Calculated properties

compound & space group & case & theory & remark & result \\
\hline
tetragonal ordered Mg$_{0.5}$Zn$_{0.5}$Te & P$\bar{4}$m2, #115 & conduction-band electrons & HSE06+SOC & - & thermoelectric power at 600 K and a carrier density of 1e+18 cm⁻³ -362 uV/K; thermoelectric power at 600 K and a carrier density of 1e+19 cm⁻³ -185 uV/K; thermoelectric power at 600 K and a carrier density of 1e+20 cm⁻³ -101 uV/K \\
CaS2O3·6H2O & P-1 & holes & r2SCAN+SOC & The holes are so heavy that they may hop rather than move in bands, which the calculation assumes & thermoelectric power at 600 K and a carrier density of 1e+18 cm⁻³ 813 uV/K; thermoelectric power at 600 K and a carrier density of 1e+19 cm⁻³ 614 uV/K; thermoelectric power at 600 K and a carrier density of 1e+20 cm⁻³ 416 uV/K; thermoelectric power at 600 K and a carrier density of 1e+21 cm⁻³ 213 uV/K \\
triclinic Cs$_{2}$Al$_{2}$O(AsO$_{4}$)$_{2}$ & P$\bar{1}$, #2 & conduction-band electrons & r2SCAN+SOC & - & thermoelectric power at 600 K and a carrier density of 1e+18 cm⁻³ -491 uV/K; thermoelectric power at 600 K and a carrier density of 1e+19 cm⁻³ -295 uV/K; thermoelectric power at 600 K and a carrier density of 1e+20 cm⁻³ -122 uV/K \\
ZnInAlF6 & Imma & holes & HSE06+SOC & The holes are so heavy that they may hop rather than move in bands, which the calculation assumes & thermoelectric power at 600 K and a carrier density of 1e+18 cm⁻³ 808 uV/K; thermoelectric power at 600 K and a carrier density of 1e+19 cm⁻³ 609 uV/K; thermoelectric power at 600 K and a carrier density of 1e+20 cm⁻³ 410 uV/K; thermoelectric power at 600 K and a carrier density of 1e+21 cm⁻³ 207 uV/K \\
tetragonal cadmium diarsenide (CdAs$_{2}$) & I4$_{1}$22, #98 & holes in the valence band & r2SCAN+SOC & The undoped crystal's own electrons and holes change the coefficient by 10 μV/K or more up to 10¹⁸ per cm³ at 600 K and up to 10¹⁹ at 900 K, and the second set's often at heavier doping and lower temperature too. Those values, of which some even have their sign reversed, hang on the gap, and on giving electrons and holes the same relaxation time. r2SCAN usually makes a gap too narrow. HSE06 gives these bands a gap of 0.93 eV & thermoelectric power at 600 K and a carrier density of 1e+18 cm⁻³ 610 uV/K; thermoelectric power at 600 K and a carrier density of 1e+19 cm⁻³ 432 uV/K; thermoelectric power at 600 K and a carrier density of 1e+20 cm⁻³ 245 uV/K; thermoelectric power at 600 K and a carrier density of 1e+21 cm⁻³ 83 uV/K \\
orthorhombic In$_{5}$As$_{3}$S$_{3}$ & Pmm2, #25 & conduction-band electrons & r2SCAN+SOC & The undoped crystal's own electrons and holes change the coefficient by 10 μV/K or more up to 10¹⁸ per cm³ at 900 K, and the second set's often at heavier doping and lower temperature too. Those values hang on the gap, and on giving electrons and holes the same relaxation time. r2SCAN usually makes a gap too narrow. HSE06 gives these bands a gap of 0.98 eV & thermoelectric power at 600 K and a carrier density of 1e+18 cm⁻³ -310 uV/K; thermoelectric power at 600 K and a carrier density of 1e+19 cm⁻³ -138 uV/K; thermoelectric power at 600 K and a carrier density of 1e+20 cm⁻³ -47 uV/K \\
trigonal magnesium zinc oxide (Mg$_{2}$ZnO$_{3}$) & P$\bar{3}$m1, #164 & conduction-band electrons & HSE06+SOC & - & thermoelectric power at 600 K and a carrier density of 1e+18 cm⁻³ -442 uV/K; thermoelectric power at 600 K and a carrier density of 1e+19 cm⁻³ -249 uV/K; thermoelectric power at 600 K and a carrier density of 1e+20 cm⁻³ -90 uV/K \\
SnV4O12 & C2 & holes & HSE06+SOC & The holes are so heavy that they may hop rather than move in bands, which the calculation assumes & thermoelectric power at 600 K and a carrier density of 1e+18 cm⁻³ 796 uV/K; thermoelectric power at 600 K and a carrier density of 1e+19 cm⁻³ 598 uV/K; thermoelectric power at 600 K and a carrier density of 1e+20 cm⁻³ 400 uV/K; thermoelectric power at 600 K and a carrier density of 1e+21 cm⁻³ 203 uV/K \\